Computed values

r²SCAN+rVV10 gives LiAlGeSe$_4$ in #82 a volume of the conventional unit cell (14 atoms) of 348.2 Å³. DFT (PBEsol) predicts that KNaLiSb in #160 has a volume of the conventional unit cell (hexagonal axes, Z = 3) of 380.1 Å³ and a volume per atom of 31.68 Å³. BEEF-vdW gives LaCuInGa$_2$ in #44 a volume of the conventional unit cell of 215.4 Å³, a number of formula units Z of 2 and a volume per atom of 21.54 Å³. SevenNet-l3i5 (machine-learned potential) gives SiGeSe$_4$O$_{12}$ in #2 a volume of the conventional unit cell of 258.2 Å³, a number of atoms in the cell of 18 and a volume per atom of 14.34 Å³. optB86b-vdW gives Sr$_3$CaN$_2$Cl$_2$ in #8 a volume of the conventional unit cell of 346.7 Å³ and a number of atoms in the cell of 16. r²SCAN+rVV10 predicts that Tl$_2$Bi$_2$CuO$_5$ in #75 has a volume of the conventional unit cell (Z = 2) of 425.8 Å³. DFT (PBEsol) predicts that Ca$_2$Pd$_3$Zn in #166 has a volume of the conventional unit cell (hexagonal axes) of 327.6 Å³, a number of atoms in the cell of 18 and a volume per atom of 18.20 Å³. DFT (PBE) gives rutile VO$_2$ in #136 a volume of the conventional unit cell (6 atoms) of 59.85 Å³. r2SCAN meta-GGA gives AlSiAsO$_5$ in #15 a volume of the conventional unit cell (64 atoms) of 810.2 Å³. DFT (PBEsol) gives Nb$_4$Co$_3$Rh in #42 a volume of the conventional unit cell of 453.3 Å³ and a number of formula units Z of 4. r2SCAN meta-GGA gives CaCuAuSn$_2$ in #1 a volume of the conventional unit cell of 456.7 Å³ and a number of atoms in the cell of 20. HSE06 hybrid DFT predicts that LiCuInGaTe$_4$ in #82 has a volume of the conventional unit cell of 481.9 Å³ and a number of atoms in the cell of 16.